Sc5PTe4 in Immm; PET-MAD-S 1.6 (machine-learned potential); minimum optical phonon frequency ω_min at the Γ point (imaginary modes negative): 49.46 cm^-1
CdAl2SeTe3 in P1; DFT (r2SCAN); minimum optical phonon frequency ω_min at the Γ point (imaginary modes negative): 53.61 cm^-1; mean clamped-ion dielectric constant: 6.681; directionally averaged long-wavelength refractive index: 2.585
NaLuTe2 in R-3m; DFT (r2SCAN); minimum optical phonon frequency ω_min at the Γ point (imaginary modes negative): 94.50 cm^-1; mean clamped-ion dielectric constant: 6.540; directionally averaged long-wavelength refractive index: 2.557; optical anisotropy Δn (ne − no): -0.373
Rb2AuCl in R-3m; DFT (PBEsol); minimum optical phonon frequency ω_min at the Γ point (imaginary modes negative): 52.20 cm^-1; mean clamped-ion dielectric constant: 3.142; directionally averaged long-wavelength refractive index: 1.772; optical anisotropy Δn (ne − no): -0.073
ordered In0.75Al0.25P0.25Sb0.75 in P3m1; DFT (r2SCAN) (remark: metallic, and in good metals electrons carry most of the heat; the lattice part leaves out scattering by electrons, so may be too high); minimum optical phonon frequency ω_min at the Γ point (imaginary modes negative): 28.76 cm^-1; lattice thermal conductivity (κxx + κyy + κzz)/3 at 300 K: 6.390 W/m-K; κL (⊥ c, 300 K): 6.785 W/m-K; lattice thermal conductivity parallel to c (300 K): 5.598 W/m-K; lattice thermal conductivity (κxx + κyy + κzz)/3 at 300 K with one isotope per element: 6.412 W/m-K
Ti2VCu in P42/mmc; hybrid DFT (HSE06); minimum optical phonon frequency ω_min at the Γ point (imaginary modes negative): 122.2 cm^-1
CuAlSnSe4 in I-4, -1% biaxial strain in the (001) plane; DFT (LDA); minimum optical phonon frequency ω_min at the Γ point (imaginary modes negative): 67.45 cm^-1
Nb6MoNi5 in Immm; MACE-MPA-0 (machine-learned potential); minimum optical phonon frequency ω_min at the Γ point (imaginary modes negative): -103.4 cm^-1
GeSiO4 in Cmmm, -1% biaxial strain in the (001) plane; DFT (PBEsol); minimum optical phonon frequency ω_min at the Γ point (imaginary modes negative): 178.5 cm^-1; lattice thermal conductivity (κxx + κyy + κzz)/3 at 300 K: 54.03 W/m-K; lattice thermal conductivity (κxx + κyy + κzz)/3 at 300 K with one isotope per element: 57.01 W/m-K
Mn2PtGe in P4/mmm, -2.4% uniaxial strain along [100]; DFT (PBEsol); minimum optical phonon frequency ω_min at the Γ point (imaginary modes negative): 131.2 cm^-1
GaCl2I in C2/m; rVV10; minimum optical phonon frequency ω_min at the Γ point (imaginary modes negative): 36.56 cm^-1
RbPCl3F in P1; DFT (PBEsol); minimum optical phonon frequency ω_min at the Γ point (imaginary modes negative): 37.61 cm^-1; mean clamped-ion dielectric constant: 2.661; directionally averaged long-wavelength refractive index: 1.631